DFT results

FeScO₃ (space group Pnma); MACE-MPA-0 (machine-learned potential); volume of the conventional unit cell: 215.3 Å³; number of formula units Z: 4; volume per atom: 10.77 Å³